{"formula": "hexagonal Sc3Zn", "sg": "P63/mmc", "xc": "r2SCAN meta-GGA", "principal component of the electric field gradient at the scandium site [×10²¹ V/m²]": 0.56, "(Vxx − Vyy)/Vzz at the Sc site": 0.81, "Sc quadrupolar coupling magnitude [MHz]": 2.96, "highest Sc NQR frequency [MHz]": 0.589, "principal component of the electric field gradient at the zinc site [×10²¹ V/m²]": 0.09, "(Vxx − Vyy)/Vzz at the Zn site": 0.97}
{"formula": "monoclinic Rh3SnTe5", "sg": "P2/m", "xc": "r2SCAN meta-GGA", "principal component of the electric field gradient at the tin site [×10²¹ V/m²]": 18.6, "(Vxx − Vyy)/Vzz at the Sn site": 0.04}
{"formula": "hexagonal NPZr2", "sg": "P63/mmc", "xc": "r2SCAN meta-GGA", "principal component of the electric field gradient at the nitrogen site [×10²¹ V/m²]": -0.04, "(Vxx − Vyy)/Vzz at the N site": 0.00, "N quadrupolar coupling magnitude [MHz]": 0.020, "highest N NQR frequency [MHz]": 0.015}
{"formula": "tetragonal CuHf3Pd2", "sg": "P4/mmm", "xc": "r2SCAN meta-GGA", "principal component of the electric field gradient at the palladium site [×10²¹ V/m²]": -2.36, "(Vxx − Vyy)/Vzz at the Pd site": 0.00, "Pd quadrupolar coupling magnitude [MHz]": 37.7, "highest Pd NQR frequency [MHz]": 11.3, "principal component of the electric field gradient at the copper site [×10²¹ V/m²]": 2.34, "(Vxx − Vyy)/Vzz at the Cu site": 0.00}
{"formula": "orthorhombic Cu2MgZn10", "sg": "Fmmm", "xc": "r2SCAN meta-GGA", "principal component of the electric field gradient at the magnesium site [×10²¹ V/m²]": -0.36, "(Vxx − Vyy)/Vzz at the Mg site": 0.48, "Mg quadrupolar coupling magnitude [MHz]": 1.71, "highest Mg NQR frequency [MHz]": 0.492, "principal component of the electric field gradient at the copper site [×10²¹ V/m²]": -2.46, "(Vxx − Vyy)/Vzz at the Cu site": 0.68}
{"formula": "monoclinic AuPSSe2Tl", "sg": "C2/m", "xc": "r2SCAN+rVV10", "principal component of the electric field gradient at the thallium site [×10²¹ V/m²]": -5.18, "(Vxx − Vyy)/Vzz at the Tl site": 0.65, "principal component of the electric field gradient at the phosphorus site [×10²¹ V/m²]": -1.55, "(Vxx − Vyy)/Vzz at the P site": 0.27, "principal component of the electric field gradient at the selenium site [×10²¹ V/m²]": 39.3, "(Vxx − Vyy)/Vzz at the Se site": 0.97}
{"formula": "tetragonal Al4Fe5Ta", "sg": "P4/mmm", "xc": "r2SCAN meta-GGA", "principal component of the electric field gradient at the tantalum site [×10²¹ V/m²]": -9.47, "(Vxx − Vyy)/Vzz at the Ta site": 0.48, "Ta quadrupolar coupling magnitude [MHz]": 726, "highest Ta NQR frequency [MHz]": 152}
{"formula": "monoclinic C4H12AgCsN2O8S4", "sg": "C2/c", "xc": "r2SCAN+rVV10", "principal component of the electric field gradient at the nitrogen site [×10²¹ V/m²]": -8.71, "(Vxx − Vyy)/Vzz at the N site": 0.79, "N quadrupolar coupling magnitude [MHz]": 4.30, "highest N NQR frequency [MHz]": 4.08}
{"formula": "tetragonal BiEuPb2", "sg": "P4/mmm", "xc": "r2SCAN+rVV10", "principal component of the electric field gradient at the bismuth site [×10²¹ V/m²]": 60.2, "(Vxx − Vyy)/Vzz at the Bi site": 0.00, "Bi quadrupolar coupling magnitude [MHz]": 614, "highest Bi NQR frequency [MHz]": 102}
{"formula": "alpha-SV3", "xc": "r2SCAN meta-GGA", "principal component of the electric field gradient at the sulfur site [×10²¹ V/m²]": 1.54, "(Vxx − Vyy)/Vzz at the S site": 0.46, "S quadrupolar coupling magnitude [MHz]": 2.59, "highest S NQR frequency [MHz]": 1.34}
{"formula": "Ni2CoPdTe6", "sg": "R3", "xc": "r2SCAN meta-GGA", "principal component of the electric field gradient at the cobalt site [×10²¹ V/m²]": 0.24, "(Vxx − Vyy)/Vzz at the Co site": 0.00, "Co quadrupolar coupling magnitude [MHz]": 2.43, "highest Co NQR frequency [MHz]": 0.520, "principal component of the electric field gradient at the palladium site [×10²¹ V/m²]": 0.55, "(Vxx − Vyy)/Vzz at the Pd site": 0.00}
{"formula": "tetragonal GaInS2", "sg": "I4/mcm", "xc": "r2SCAN meta-GGA", "principal component of the electric field gradient at the indium site [×10²¹ V/m²]": -6.36, "(Vxx − Vyy)/Vzz at the In site": 0.00, "In quadrupolar coupling magnitude [MHz]": 119, "highest In NQR frequency [MHz]": 19.8, "principal component of the electric field gradient at the gallium site [×10²¹ V/m²]": -2.51, "(Vxx − Vyy)/Vzz at the Ga site": 0.00}
{"formula": "hexagonal N2SSc4Si", "sg": "P-6m2", "xc": "r2SCAN meta-GGA", "principal component of the electric field gradient at the sulfur site [×10²¹ V/m²]": 3.52, "(Vxx − Vyy)/Vzz at the S site": 0.00, "S quadrupolar coupling magnitude [MHz]": 5.91, "highest S NQR frequency [MHz]": 2.96}
{"formula": "orthorhombic GaGe2In2RhSc3", "sg": "Amm2", "xc": "r2SCAN meta-GGA", "principal component of the electric field gradient at the rhodium site [×10²¹ V/m²]": -2.95, "(Vxx − Vyy)/Vzz at the Rh site": 0.69, "principal component of the electric field gradient at the indium site [×10²¹ V/m²]": -13.2, "(Vxx − Vyy)/Vzz at the In site": 0.44, "In quadrupolar coupling magnitude [MHz]": 247, "highest In NQR frequency [MHz]": 40.5}
{"formula": "triclinic MoO5S", "sg": "P-1", "xc": "r2SCAN+U", "principal component of the electric field gradient at the sulfur site [×10²¹ V/m²]": -1.43, "(Vxx − Vyy)/Vzz at the S site": 0.83, "S quadrupolar coupling magnitude [MHz]": 2.41, "highest S NQR frequency [MHz]": 1.34}
{"formula": "orthorhombic BiZr2", "sg": "Cmcm", "xc": "r2SCAN meta-GGA", "principal component of the electric field gradient at the bismuth site [×10²¹ V/m²]": 14.7, "(Vxx − Vyy)/Vzz at the Bi site": 0.55, "Bi quadrupolar coupling magnitude [MHz]": 150, "highest Bi NQR frequency [MHz]": 24.4}
{"formula": "orthorhombic AsNiTi", "sg": "Pnma", "xc": "r2SCAN meta-GGA", "principal component of the electric field gradient at the titanium site [×10²¹ V/m²]": 1.37, "(Vxx − Vyy)/Vzz at the Ti site": 0.27, "Ti quadrupolar coupling magnitude [MHz]": 8.16, "highest Ti NQR frequency [MHz]": 1.73, "principal component of the electric field gradient at the nickel site [×10²¹ V/m²]": 2.01, "(Vxx − Vyy)/Vzz at the Ni site": 0.19}
{"formula": "tetragonal Ge2LaNiPd", "sg": "P4/nmm", "xc": "r2SCAN meta-GGA", "principal component of the electric field gradient at the lanthanum site [×10²¹ V/m²]": 2.16, "(Vxx − Vyy)/Vzz at the La site": 0.00, "La quadrupolar coupling magnitude [MHz]": 10.8, "highest La NQR frequency [MHz]": 2.31, "principal component of the electric field gradient at the nickel site [×10²¹ V/m²]": -1.33, "(Vxx − Vyy)/Vzz at the Ni site": 0.00}
{"formula": "monoclinic C8H8K2O8Zn", "sg": "C2/c", "xc": "r2SCAN+rVV10", "principal component of the electric field gradient at the zinc site [×10²¹ V/m²]": 3.85, "(Vxx − Vyy)/Vzz at the Zn site": 0.03, "Zn quadrupolar coupling magnitude [MHz]": 11.4, "highest Zn NQR frequency [MHz]": 3.41}
{"formula": "monoclinic C8H18N2NiS2", "sg": "Pc", "xc": "r2SCAN+rVV10", "principal component of the electric field gradient at the nickel site [×10²¹ V/m²]": -16.5, "(Vxx − Vyy)/Vzz at the Ni site": 0.08, "Ni quadrupolar coupling magnitude [MHz]": 64.6, "highest Ni NQR frequency [MHz]": 32.3}
{"formula": "monoclinic C10H16I2N2O2", "sg": "P21/c", "xc": "r2SCAN+rVV10", "principal component of the electric field gradient at the oxygen site [×10²¹ V/m²]": -12.9, "(Vxx − Vyy)/Vzz at the O site": 0.86, "O quadrupolar coupling magnitude [MHz]": 8.00, "highest O NQR frequency [MHz]": 2.17, "principal component of the electric field gradient at the nitrogen site [×10²¹ V/m²]": 2.75, "(Vxx − Vyy)/Vzz at the N site": 0.37}
{"formula": "Y4GeTe2Se", "sg": "P2/m", "xc": "r2SCAN+rVV10", "principal component of the electric field gradient at the germanium site [×10²¹ V/m²]": -0.71, "(Vxx − Vyy)/Vzz at the Ge site": 0.94, "Ge quadrupolar coupling magnitude [MHz]": 3.37, "highest Ge NQR frequency [MHz]": 0.520, "principal component of the electric field gradient at the selenium site [×10²¹ V/m²]": -1.38, "(Vxx − Vyy)/Vzz at the Se site": 0.63}
{"formula": "orthorhombic BRh5Si2", "sg": "Pbam", "xc": "r2SCAN meta-GGA", "principal component of the electric field gradient at the silicon site [×10²¹ V/m²]": 2.69, "(Vxx − Vyy)/Vzz at the Si site": 0.17, "principal component of the electric field gradient at the boron site [×10²¹ V/m²]": 1.02, "(Vxx − Vyy)/Vzz at the B site": 0.87, "B quadrupolar coupling magnitude [MHz]": 0.997, "highest B NQR frequency [MHz]": 0.558}
{"formula": "tetragonal AgGa4Sc5", "sg": "P4/mmm", "xc": "r2SCAN meta-GGA", "principal component of the electric field gradient at the silver site [×10²¹ V/m²]": 0.91, "(Vxx − Vyy)/Vzz at the Ag site": 0.00}